MnFe (space group Pmma, no. 51) by MEAM (force field) → volume of the unit cell (Z = 2) 48.19 Å³, volume per atom 12.05 Å³
tin hexaselenohypodiphosphate (space group R-3, no. 148) by r²SCAN → unit cell volume (hexagonal axes, Z = 3) 867.0 Å³
Sc₃PO₃ (space group P6₃/mmc, no. 194) by r²SCAN → unit cell volume 195.6 Å³, number of formula units Z 2, volume per atom 13.97 Å³
TiZrN₂ (space group C2, no. 5) by SevenNet-0 (machine-learned potential) → unit-cell volume 353.5 Å³, number of formula units Z 8, volume per atom 11.05 Å³
PtCu5 (space group P-3m1) by MACE-MPA-0 (machine-learned potential) → unit cell volume (6 atoms) 77.21 Å³
BaHfN2 (space group P4/nmm) by GGA-PBEsol → conventional cell volume (8 atoms) 139.6 Å³
Ta2WMo (space group Fm-3m) by GGA-PBEsol → unit-cell volume 262.6 Å³, number of formula units Z 4
La2MnIrN4 (space group P21/c) by r²SCAN → cell volume V 462.4 Å³, number of formula units Z 4
LuRe6Sn6 (space group P6/mmm) by PET-OMAD-S (machine-learned potential) → unit cell volume (Z = 1) 239.2 Å³, volume per atom 18.40 Å³
ZrZnCu₂Se₄ (space group I-42m, no. 121) by SevenNet-0 (machine-learned potential) → cell volume V 382.5 Å³, number of atoms in the cell 16
Tl₆Ni₅O₁₈P₄ (space group P-1, no. 2) by r²SCAN+U → volume of the unit cell 496.0 Å³, number of atoms in the cell 33, volume per atom 15.03 Å³
Pa₂CsCl₈ (space group P-1, no. 2) by r²SCAN+rVV10 → unit cell volume (Z = 1) 348.8 Å³, volume per atom 31.71 Å³
Zn₃S₂Se (space group Cm, no. 8) by vdW-DF2 → conventional cell volume 562.1 Å³, number of atoms in the cell 24
NaGe2SiP3 (space group Pmc21) by r²SCAN → cell volume V (Z = 2) 309.3 Å³
Co₃FeMgY (space group R3m, no. 160) by r²SCAN → cell volume (hexagonal axes, 18 atoms) 264.1 Å³, volume per atom 14.67 Å³
SrSbSeF (space group P4/nmm, no. 129) by r²SCAN+rVV10 → unit-cell volume (Z = 2) 190.6 Å³, volume per atom 23.83 Å³